Computed values

| formula | space group | functional | result |
|---|---|---|---|
| CrPC | R-3m | rev-vdW-DF2 | unit cell volume (hexagonal axes, Z = 6) 195.9 Å³; volume per atom 10.88 Å³ |
| NaLiS | P4/nmm | DFT-r2SCAN | unit cell volume (6 atoms) 104.5 Å³ |